Simulation summary

At the r2SCAN level, Ru3 Sc2 Si5 (Ibam, no. 72) shows a ρλ product along the least favorable axis of 190 ×10⁻¹⁶ Ω m².
According to HSE06, ordered Cd0.6Hg0.4Se (I-4m2, no. 119) ([100] axis strained uniaxially by -1%) has a calculated band gap of 0.68 eV.
According to r2SCAN, corundum-type In2O3 (R-3c) has a calculated density of 7.23 g/cm^3, an E_compound − E_competing phases of 21 meV/atom and an E_coh of 4.49 eV atom⁻¹. As measured, In2O3 (R-3c) has a density of 7.31 g/cm³ (corundum type, calculated from cell). As measured, In2O3 (cubic, Ia-3) has a cohesive energy of 2152 kJ/mol (atomization energy at 0 K).
According to r2SCAN+rVV10 shifted to the HSE06 gap, InSn2I5 (I4/mcm) has a calculated onset–gap separation (E_onset − E_gap) of 0.52 eV, a direct absorption onset at α = 10 μm⁻¹ of 2.75 eV, an α_direct at λ = 589 nm of 0.032 per μm and an ideal solar cell efficiency for a 0.5 μm thick absorber with direct absorption only of 12.5 %.
At the HSE06 level, a Fe substitutional on Co in Au1 Co1 Sn6 (R-3, no. 148) (sublattice concentration 1/4) (remark: doubtful) shows a DOS within ~0.4 eV of EF of 0.336 states/eV per atom.
At the HSE06 + SOC level, the Al0.125Ga0.875As0.75P0.25/Ga0.9375In0.0625As heterojunction, coherently strained to (110)-oriented In0.625Al0.375P shows a conduction-band edge of Ga0.9375In0.0625As above that of Al0.125Ga0.875As0.75P0.25 of -0.183 eV, a valence-band edge of Al0.125Ga0.875As0.75P0.25 above that of Ga0.9375In0.0625As of -0.126 eV, a calculated band gap Eg of Al0.125Ga0.875As0.75P0.25 of 1.337 eV and a calculated band gap Eg of Ga0.9375In0.0625As of 1.028 eV.
At the PBEsol level, Ga2 O5 Si1 (Cmcm, no. 63) (remark: without LO-TO splitting) shows a highest Γ-point phonon frequency of 910 cm-1.
At the r2SCAN level, Al1 Au1 Pd1 Zn1 (P4mm, no. 99) shows a plasma frequency ωp of 8.42 eV, an RMS Fermi velocity of 12.4 ×10⁵ m/s, a figure of merit ρ0λ of 8.74 ×10⁻¹⁶ Ω m², a plasma frequency along the direction where it is lowest of 8.25 eV, a maximum plasma frequency of 8.51 eV and a resistivity × MFP along the best axis of 8.62 ×10⁻¹⁶ Ω m².
According to r2SCAN + SOC, Ir1 Nb1 S4 (Pmn21, no. 31) (remark: The undoped crystal's own electrons and holes change the coefficient by 10 μV/K or more up to 10¹⁸ per cm³ at 300 K, up to 10²⁰ at 600 K and up to 10²⁰ at 900 K, and the second set's often at heavier doping and lower temperature too. Those values, of which some even have their sign reversed, hang on the gap, and on giving electrons and holes the same relaxation time. r2SCAN usually makes a gap too narrow. HSE06 gives these bands a gap of 0.85 eV) has an intrinsic thermopower at 300 K with a scattering rate proportional to the density of states of -181 μV K⁻¹, an intrinsic thermopower at 600 K with a scattering rate proportional to the density of states of -152 μV K⁻¹ and an intrinsic thermopower at 900 K with a scattering rate proportional to the density of states of -180 μV K⁻¹.
According to PBEsol, Hf1 N4 V1 Zr2 (Cm, no. 8) ([100] axis strained uniaxially by +1.5%) has a cell parameter a of 5.540 Å, a lattice parameter b of 3.145 Å, a c-axis length of 10.27 Å, a calculated density of 8.837 g/cm^3, a mean nearest-neighbour (NN) spacing of 2.199 Å and a shortest N nearest-neighbour distance of 2.123 Å.
At the r2SCAN+U level, F4 Mn1 Na1 (P21/c, no. 14) (for T = 300 K) shows a κ_lat of 2.5 W/m-K, a lattice thermal conductivity without isotope scattering of 2.5 W/m-K, a lattice thermal conductivity at a crystallite size of 100 nm of 2.2 W/m-K, a lattice heat diffusivity of 0.94 mm²/s, a CV of 2.72 MJ/(m³ K) and an anharmonic linewidth/frequency (heat-capacity-weighted, %) of 4.1.
According to r2SCAN+rVV10, Br6 Cs1 In1 Th1 (P-31c, no. 163) has a Th 5f orbital occupancy per atom of 0.6, a DOS-weighted average of E − E_VBM over occupied Th 5f states of -1.58 eV, a Br 4p orbital occupancy per atom of 5.4 and a DOS-weighted average of E − E_VBM over occupied Br 4p states of -1.93 eV.
According to mBEEF, Ge1 Hf1 O3 (P21/m, no. 11) has a mean atomic volume of 13.5 Å3/atom.
According to r2SCAN+U, Ac2FePuO8 (P-1) has an electron band mass of 2.90 m_0.
At the r2SCAN level, a Co/amorphous HfSiO4 gate stack (remark: a learned potential made the glass; this method failed a lab check: effective work function on HfO₂) shows an eWF of 4.469 eV.
At the r2SCAN level, In1 O1 Ti3 (Cmcm, no. 63) shows a modulus of rigidity of 65 GPa and an elastic modulus of 169 GPa.